First-principles data

Compound & Space group & Theory & Result \\
\hline
CoAl₂B₆ & R3̄m & DFT-r2SCAN & unit cell volume (hexagonal axes) 222.5 Å³; number of formula units Z 3 \\
EuYAgTe₃ & Cmcm & r²SCAN+rVV10 & unit cell volume (24 atoms) 716.2 Å³ \\